Computed values

When Ba2Au3AlSn4 in P-4m2 is calculated with r²SCAN, the average atomic basin volume of barium from Bader analysis is 27.1 Å3, the average atomic basin volume of gold from Bader analysis is 28.3 Å3, the average atomic basin volume of aluminum from Bader analysis is 16.4 Å3 and the average atomic basin volume of tin from Bader analysis is 26.7 Å3.

We ran r²SCAN on KNa2CuF6 in P2_1/c and found that its average atomic basin volume of potassium from Bader analysis is 19.5 Å3, its average atomic basin volume of sodium from Bader analysis is 8.6 Å3, its average atomic basin volume of copper from Bader analysis is 7.0 Å3 and its average atomic basin volume of fluorine from Bader analysis is 15.4 Å3.

We ran r²SCAN on Mg5Pd2Ag in Pbam and found that its average atomic basin volume of magnesium from Bader analysis is 6.6 Å3, its average atomic basin volume of palladium from Bader analysis is 36.8 Å3 and its average atomic basin volume of silver from Bader analysis is 34.1 Å3.

When Cr2Rh3Pt4 in C2/m is calculated with r²SCAN, the average atomic basin volume of chromium from Bader analysis is 9.5 Å3, the average atomic basin volume of rhodium from Bader analysis is 14.4 Å3 and the average atomic basin volume of platinum from Bader analysis is 16.7 Å3.

We ran r²SCAN on Ti2S3 in P-31c and found that its average atomic basin volume of titanium from Bader analysis is 9.3 Å3 and its average atomic basin volume of sulfur from Bader analysis is 23.3 Å3.

We ran r²SCAN on MoNi12Zn3 in P4/mmm and found that its average atomic basin volume of molybdenum from Bader analysis is 12.5 Å3, its average atomic basin volume of nickel from Bader analysis is 11.2 Å3 and its average atomic basin volume of zinc from Bader analysis is 10.5 Å3.

When C18H18ClN3O4 in P1 is calculated with r2SCAN+rVV10, the average atomic basin volume of carbon from Bader analysis is 9.4 Å3, the average atomic basin volume of hydrogen from Bader analysis is 6.0 Å3, the average atomic basin volume of oxygen from Bader analysis is 16.3 Å3, the average atomic basin volume of nitrogen from Bader analysis is 13.1 Å3 and the average atomic basin volume of chlorine from Bader analysis is 27.0 Å3.

When La2Ag3Ga5 in Ibam is calculated with r²SCAN, the average atomic basin volume of lanthanum from Bader analysis is 23.4 Å3, the average atomic basin volume of silver from Bader analysis is 21.9 Å3 and the average atomic basin volume of gallium from Bader analysis is 19.1 Å3.

We ran r²SCAN on Ti2RhIr in Cmmm and found that its average atomic basin volume of titanium from Bader analysis is 9.2 Å3, its average atomic basin volume of rhodium from Bader analysis is 19.1 Å3 and its average atomic basin volume of iridium from Bader analysis is 21.6 Å3.

When Fe2Pt in I4_1/amd is calculated with r²SCAN, the average atomic basin volume of iron from Bader analysis is 10.8 Å3 and the average atomic basin volume of platinum from Bader analysis is 18.5 Å3.

When Ba13Sr2 in P-1 is calculated with r²SCAN, the average atomic basin volume of barium from Bader analysis is 63.6 Å3 and the average atomic basin volume of strontium from Bader analysis is 73.7 Å3.

When KAgCu2Te2 in C2/m is calculated with r2SCAN+rVV10, the average atomic basin volume of potassium from Bader analysis is 22.0 Å3, the average atomic basin volume of silver from Bader analysis is 20.5 Å3, the average atomic basin volume of copper from Bader analysis is 13.6 Å3 and the average atomic basin volume of tellurium from Bader analysis is 37.5 Å3.